Crystal & Space group & System & Functional & Remark & Result \\
\hline
CaRh3ZnGa & P-6m2 & - & r²SCAN & - & Ca-3d N(E$_{F}$) per eV per Ca atom 0.18; Rh-4d N(E$_{F}$) per eV per Rh atom 0.63; Zn-3d N(E$_{F}$) per eV per Zn atom 0.020; Ga-4s N(E$_{F}$) per eV per Ga atom 0.10; Ga-4p N(E$_{F}$) per eV per Ga atom 0.25 \\
Fm-3m HfN(100) on Fm-3m BaO(100) & - & - & r²SCAN+rVV10 with HSE06 band edges & this method failed a lab check: a barrier's change between two metals on one substrate & Schottky barrier to the conduction band -0.05 eV; Schottky barrier to the valence band 3.28 eV \\
RhTe(10$\bar{1}$0) (P6$_{3}$/mmc)/BaSnO$_{3}$(110) (Pm$\bar{3}$m) stack & - & - & r²SCAN+rVV10 & this method failed a lab check: work of separation & work of separation W$_{sep}$ 0.81 J/m² \\
Ba$_{2}$Ir$_{2}$Si$_{2}$B & #12 & - & r²SCAN & - & principal component of the electric field gradient at the boron site -2.80 ×10²¹ V/m²; asymmetry parameter of the electric field gradient at B 0.10; B NQCC (absolute value) 2.75 MHz; highest pure quadrupole resonance frequency of boron 1.38 MHz \\
MnPt$_{2}$Co$_{3}$ & #12 & [010] axis strained by +1.5%, remaining dimensions unchanged & HISS & - & D(E) averaged from about 0.2 eV below to about 0.2 eV above E$_{F}$ 0.205 states/eV per atom; spin polarization near the Fermi level -13.08 %; largest local magnetic moment (spin contribution) 4.176 μ_B \\
NaCaAlF6 & P321 & - & r²SCAN & - & Pugh's ductility index (B/G) 2.50; longitudinal sound velocity 5.86 km s⁻¹; transverse sound velocity 2.99 km s⁻¹; mean acoustic wave velocity 3.35 km s⁻¹; T$_{D}$ 425 K; amorphous limit of the lattice thermal conductivity 1.2 W/m·K \\
Ta$_{6}$NiRh & #200 & - & r²SCAN & - & unscreened intraband plasma energy 2.91 eV; lowest plasmon energy 21.30 eV; −ε′/ε″ (633 nm) 0.13; absorptance averaged over the solar spectrum in the opaque limit 33 %; T$_{lum}$ (film thickness 10 nm) 11 %; mean ε2 over 800–2500 nm (interband only, no Drude term) 63 \\
TaCo$_{2}$Au & #123 & - & r²SCAN & - & Co-site μ$_{spin}$ magnitude (incl. SOC) 1.38 μ_B \\